DFT results

## Ta2V2GeSi (space group P4mm, No. 99)
DFT-HSE06 results
volume per atom: 15 A^3/atom

## YVF7 (space group P21/c, No. 14)
r²SCAN+U results
u_rms(F) along a at 298 K: 0.116 Å
root mean square displacement (RMSD) of F along the crystallographic b axis at 298 K: 0.118 Å
rms vibrational amplitude of fluorine in the c direction at 298 K: 0.116 Å

## C9H6FNO3S (space group P-1, No. 2)
r²SCAN+rVV10 results
VB1–VB2 splitting: 0.17 eV

## Hg3HfTe2Br6 (space group P-3m1, No. 164)
DFT-HSE06 results
calculated bandgap: 3.3 eV

## ScPtZnAl (space group F-43m, No. 216)
DFT-r2SCAN results
reflectance dip wavelength: 440 nm
reflectance at the local minimum of the reflection spectrum: 36 %

## YSc2Sb (space group Cmcm, No. 63)
r²SCAN+rVV10 results
unsigned on-site spin magnetic moment (Y, w/ SOC): 0.21 μ_B
unsigned on-site spin magnetic moment (Sc, w/ SOC): 0.40 μ_B

## NaTlCaBr4 (space group Imma)
r²SCAN+rVV10 results
average Bader charge of Na: 0.88 e
average Bader charge of Tl: 0.69 e
average Bader charge of Ca: 1.57 e
average Bader charge of Br: -0.78 e

## Li5NbO5 (space group C2/m, No. 12), free holes
r²SCAN + SOC results
maximum S²σ/τ at 300 K: 30 ×10¹⁰ W/(m K² s)
maximum S²σ/τ at 600 K: 54 ×10¹⁰ W/(m K² s)
maximum S²σ/τ at 900 K: 63 ×10¹⁰ W/(m K² s)

## Ca2TiPd3Sb4 (space group P-4m2)
DFT-r2SCAN results
electric field gradient V_zz at Ca: 0.64 ×10²¹ V/m²
EFG asymmetry parameter η at the Ca site: 0.64
Ca quadrupolar coupling magnitude: 0.633 MHz
highest ν_NQR(Ca): 0.130 MHz

## Pd4Au (space group Immm, No. 71)
MACE-MPA-0 (machine-learned potential) results
Debye temperature from elastic wave velocities: 246.4 K

## C32H32N6O2 (space group P-1, No. 2)
r²SCAN+rVV10 results
average Bader charge of C: 0.22 e
average Bader charge of H: 0.09 e
average Bader charge of O: -1.24 e
average Bader charge of N: -1.24 e

## MgMn6Sn6 (space group P6/mmm, No. 191)
DFT-r2SCAN results
stiffness matrix element C11: 114 GPa
stiffness matrix element C12: 29.3 GPa
stiffness matrix element C13: 32.3 GPa
stiffness matrix element C33: 157 GPa
stiffness matrix element C44: 39.2 GPa

## nickel arsenide (10-10) [P63/mmc] on top of yttrium orthosilicate (11-1) [C2/c]
r²SCAN+rVV10 results
closest atomic contact across the interface: 1.82 Å
dipole-induced potential shift at the interface: 1.73 eV

## Rb3PbCl5 (space group Pnma, No. 62)
r²SCAN+rVV10 results
remark: without LO-TO splitting
maximum zone-center phonon frequency (no LO-TO splitting): 216 cm^-1

## YAgTe2 (space group P-3m1)
DFT-PBEsol results
volume per atom: 27 A^3/atom

## Sc3Pt3Zn2 (space group P63/mcm, No. 193)
DFT-r2SCAN results
free-carrier plasma energy without interband screening: 3.43 eV
lowest bare plasma energy over all polarisations: 3.14 eV
lowest plasmon frequency: 12.23 eV
−Re(ε)/Im(ε) at a wavelength of 633 nm: 0.46
solar absorptance of an opaque sample: 38 %
visible light transmission (VLT) through a 10 nm film: 31 %